DFT results

PbMg2N2 [P-3m1, No. 164]
functional: CHGNet 0.3.0+D3(BJ) (machine-learned potential)
lowest zone-center optical phonon frequency (negative if imaginary): -67.04 cm^-1